When trigonal ZrSe₂(0001) grown on orthorhombic Ag₂SeO₄(001) is calculated with r2SCAN+rVV10, the separation work is 0.31 J/m2, the shortest film–substrate distance is 2.90 Å and the interfacial dipole shift is -0.59 eV.

When monoclinic RbPO₃ (P2₁/c, No. 14) is calculated with r2SCAN, the occupation n_4p per Rb atom is 6.0, the occupied Rb 4p band centre relative to the VBM is -7.94 eV, the occupation n_3p per P atom is 1.2, the occupied P 3p band centre relative to the VBM is -5.07 eV, the occupation n_2p per O atom is 5.0 and the occupied O 2p band centre relative to the VBM is -2.28 eV.

When Ge on the Te site (Ge_Te) in α-GeTe (R3m, No. 160) is calculated with r2SCAN+rVV10 with HSE06 band edges (remark: further charges may be stable), the transition level ε(0/−) measured from the VBM is 0.00 eV, the transition level ε(0/−) measured down from the CBM is 0.72 eV, the transition level ε(−/2−) measured from the VBM is 0.00 eV and the transition level ε(−/2−) measured down from the CBM is 0.72 eV.

We ran r2SCAN+U on LiGe2VO6 (P21/c) and found that its E_above_hull is 0.0 meV per atom and its D_calc is 4.49 g/cc.

When monoclinic ordered Ta₀.₅Nb₁.₅Se (C2/m, No. 12) is calculated with r2SCAN, the mean imaginary part of the interband dielectric function from 800 to 2500 nm is 43.

When K2Ir(IO3)6 (R-3) is calculated with r2SCAN, the energy separation to the next valence band of the same spin is 0.00 eV.

We ran r2SCAN+rVV10 on monoclinic Bi₂SbSe₄ (C2/m, No. 12) and found that its D_calc is 6.75 g/cc, its energy relative to competing phases is 129 meV per atom, its atomization energy per atom is 2.92 eV per atom and its DOS(EF) is 0.28 per eV per atom.

We ran r2SCAN+SOC on p-type carriers in cubic lead tin telluride Pb₃SnTe₄ (Pm-3m, No. 221) (remark: The undoped crystal's own electrons and holes change the coefficient by 10 μV/K or more up to 10¹⁹ per cm³ at 300 K, up to 10²⁰ at 600 K and up to 10²⁰ at 900 K, and the second set's often at heavier doping and lower temperature too. Those values, of which some even have their sign reversed, hang on the overlap, and on giving electrons and holes the same relaxation time. r2SCAN can close a real gap. HSE06 gives these bands no gap) and found that its thermoelectric power at 300 K and a carrier density of 1e+19 cm⁻³ is 39 uV/K, its thermoelectric power at 300 K and a carrier density of 1e+20 cm⁻³ is 62 uV/K and its thermoelectric power at 300 K and a carrier density of 1e+21 cm⁻³ is 43 uV/K.

We ran r2SCAN+D3(BJ) on a sheet of SnPtO4 (C2/m) (3 layers) and found that its cleavage energy is 0.52 J/m2.

We ran r2SCAN on orthorhombic niobium chromium silicide Nb₂CrSi₆ (C222, No. 21) and found that its net magnetic moment μ is 0.00 μB per atom.

When K2AgCl4 (P4/mmm) is calculated with r2SCAN+rVV10, the energy separation to the next valence band of the same spin is 1.05 eV.

When monoclinic sodium terbium bismuth sulfide Na₃TbBi₂S₆ (C2/m, No. 12) is calculated with r2SCAN shifted to the HSE06 gap, the n∞ is 2.63, the electronic contribution to the dielectric constant is 6.94, the refractive index at 589 nm is 2.86, the Δn (long-wavelength limit) is 0.207, the birefringence Δn at 589 nm is 0.282 and the Abbe number Vd is 9.0.